Simulation summary

According to DFT-r2SCAN, LiBaPO4 [P31c, trigonal] has an electron Frohlich coupling of 3.60, an electron polaron binding of 171 meV, an electron polaron mass of 1.3 m_e, a hole Frohlich coupling of 7.58 and a mean longitudinal polar phonon of 45 meV.

According to BLYP+U+SOC, LaAmI6 [P-6, hexagonal] (superlattice with 1/1 periodicity) has a net moment of 0.68 μB/atom.

According to DFT-HSE06, GeF4 [I4/mmm] has a theoretical least direct gap of 6.68 eV and a theoretical band gap with spin-orbit coupling of 6.44 eV.

According to DFT-r2SCAN, Lu5Sn3 [P63/mcm] has a unscreened plasma energy of free electrons of 2.00 eV, a least unscreened plasma energy over polarisations of 1.94 eV, a lowest plasmon of 14.39 eV, a sunlight absorbed by an opaque piece of 50 %, a daylight through a 10 nm film of 21 % and a width of hyperbolic range of 0.00 eV.

At the r2SCAN+rVV10 level, In6Se3S2 [R-3m, rhombohedral] (remark: metallic, and in good metals electrons carry most of the heat) shows a bulk over shear modulus of 2.35, a longitudinal sound speed of 3.37 km/s, a transverse sound speed of 1.76 km/s, a mean sound speed of 1.97 km/s, a Debye temperature of 200 K and a minimum lattice thermal conductivity of 0.45 W/(m K).

At the DFT-r2SCAN level, Y3IrC4 [C2/m, monoclinic] shows a colour CIELAB (L*) of 72, a colour CIELAB (a*) of 4, a colour CIELAB (b*) of 4 and a colour CIELAB (C*) of 6.

At the DFT-r2SCAN level, Rb3LaIrO6 [C2, monoclinic] shows a net moment of 0.00 μB/atom.

At the DFT-r2SCAN level, La5Si3O [I4/mcm, tetragonal] shows a field gradient Vzz (O) of -0.41 ×10²¹ V/m², a field gradient's asymmetry (O) of 0.00, a quadrupole coupling size (O) of 0.253 MHz and a highest NQR line (O) of 0.076 MHz.